cubic BAs (space group F-43m) / AM05 / cell volume V: 108.2 Å³ / number of atoms in the cell: 8
Sn2CaF6 (space group Pnnm, no. 58) / PBE / cell volume (Z = 2): 462.6 Å³
Co2CdO3 (space group P21/m, no. 11) / PBE+U / unit cell volume (12 atoms): 183.2 Å³
C8H8OS2 (space group P-1, no. 2) / r2SCAN+rVV10 / cell volume (Z = 2): 383.4 Å³ / volume per atom: 10.09 Å³
AlIn5SbAs5 (space group P1) / r²SCAN / unit cell volume (12 atoms): 348.1 Å³
In11Hf5 (space group P4mm, no. 99) / r²SCAN / unit-cell volume (16 atoms): 349.3 Å³
ZnCuNiTa (space group F-43m, no. 216) / LDA / cell volume V (16 atoms): 201.5 Å³
Ru3NbTaHf (space group P4mm, no. 99) / r²SCAN / unit cell volume: 96.78 Å³ / number of formula units Z: 1
lanthanum orthoniobate (LaNbO4) (space group P2/c, no. 13) / PBEsol / unit cell volume: 162.1 Å³ / number of atoms in the cell: 12
1T-palladium diselenide / PET-MAD-S 1.6 (machine-learned potential) / cell volume V (3 atoms): 60.72 Å³
titanium monosilicide (TiSi) (space group P4/mmm, no. 123) / LDA / volume of the unit cell (2 atoms): 27.43 Å³
Mg2GeSiN4 (space group Pmn21) / r²SCAN / cell volume V: 177.8 Å³ / number of formula units Z: 2 / volume per atom: 11.11 Å³
TiPt (space group P213, no. 198) / PBEsol / volume of the conventional unit cell (8 atoms): 125.7 Å³
InAlPBi (space group P3m1, no. 156) / MACE-MPA-0 (machine-learned potential) / unit cell volume (Z = 1): 113.3 Å³
SnGaPd4La2 (space group P-3m1, no. 164) / r²SCAN / volume of the conventional unit cell: 171.3 Å³ / number of formula units Z: 1
CuBSeS (space group Cc) / r²SCAN / conventional cell volume (16 atoms): 246.6 Å³ / volume per atom: 15.41 Å³
WHfSiGeO8 (space group Imm2, no. 44) / SevenNet-0 (machine-learned potential) / unit cell volume: 254.7 Å³ / number of formula units Z: 2 / volume per atom: 10.61 Å³
cadmium metastannate (CdSnO3) (space group R3c, no. 161) / LDA / unit cell volume (hexagonal axes): 362.1 Å³ / number of atoms in the cell: 30
Al6TaV (space group P4/mmm, no. 123) / MS-PBEl / unit-cell volume: 122.3 Å³ / number of atoms in the cell: 8
AuPdPtMg (space group Pmmm, no. 47) / PET-OMAD-S (machine-learned potential) / unit-cell volume: 61.74 Å³ / number of formula units Z: 1
AlSr3O (space group Pm-3m, no. 221) / r²SCAN / unit-cell volume (Z = 1): 138.2 Å³
ordered In0.5Al0.5P (space group P-4m2, no. 115) / GFN1-xTB (tight binding) / unit cell volume: 95.01 Å³ / number of atoms in the cell: 4
Ta2ReS6 (space group Cm) / rev-vdW-DF2 / unit cell volume: 332.5 Å³ / number of formula units Z: 2 / volume per atom: 18.47 Å³
Nb6MoPt (space group Pm-3) / r²SCAN / cell volume (Z = 1): 139.8 Å³
Ga2TeS2 (space group I41md) / r²SCAN / volume of the unit cell (20 atoms): 522.6 Å³
Ti2NbC3 (space group Immm) / r²SCAN / unit-cell volume: 126.4 Å³ / number of atoms in the cell: 12
In2Hf2C (space group R-3m, no. 166) / r²SCAN / volume of the unit cell (hexagonal axes): 291.6 Å³ / number of formula units Z: 3 / volume per atom: 19.44 Å³
HgCdTe2 (space group P3m1, no. 156) / PBEsol / unit-cell volume: 136.9 Å³ / number of formula units Z: 1 / volume per atom: 34.23 Å³
PtNi2Fe (space group P4/mmm, no. 123) / r2SCAN+rVV10 / volume of the unit cell (Z = 2): 97.12 Å³ / volume per atom: 12.14 Å³
PaGaRa2O6 (space group Fm-3m, no. 225) / r²SCAN / unit-cell volume: 606.0 Å³ / number of formula units Z: 4
Ti6N (space group P-31m, no. 162) / PBEsol / unit cell volume (7 atoms): 104.7 Å³
Zr4CuGa (space group I422) / PBEsol / cell volume: 227.9 Å³ / number of formula units Z: 2